Computed values

- Pb0.257Sr0.743Te (Fm-3m), random alloy: DFT-HSE06 calculated band gap with SOC 2.56 eV, calculated band gap bowing parameter 1.80 eV
- PuRuB<sub>2</sub> (Pnma): DFT-r2SCAN calculated band gap with SOC 0.00 eV
- Hg<sub>0.114</sub>Mg<sub>0.886</sub>Te (F-43m), configurationally random alloy: DFT-HSE06 calculated band gap with SOC 2.38 eV, calculated band gap bowing parameter 2.98 eV
- CaLaBi (I4/mmm): r2SCAN+rVV10 calculated band gap with SOC 0.00 eV
- TlSr(CO<sub>3</sub>)<sub>2</sub> (C2/c): DFT-HSE06 calculated band gap with SOC 0.00 eV
- Ta<sub>5</sub>N<sub>6</sub> (P6<sub>3</sub>/mcm): DFT-HSE06 calculated band gap with SOC 0.00 eV
- Ag<sub>0.125</sub>Cu<sub>0.875</sub>InSe<sub>2</sub> (I-42d), configurationally random alloy: DFT-HSE06 calculated band gap with SOC 0.74 eV, calculated band gap bowing parameter 0.10 eV
- Ba3Pt2Ag2Zn4 (P-3m1): DFT-r2SCAN calculated band gap with SOC 0.00 eV
- TaNbIr<sub>2</sub> (P4/mmm): DFT-r2SCAN calculated band gap with SOC 0.00 eV
- InF (P4/nmm): DFT-HSE06 calculated band gap with SOC 0.00 eV
- Ba<sub>6</sub>PtP (C2/m): r2SCAN+rVV10 calculated band gap with SOC 0.00 eV
- ZrWCr (Imma): DFT-r2SCAN calculated band gap with SOC 0.00 eV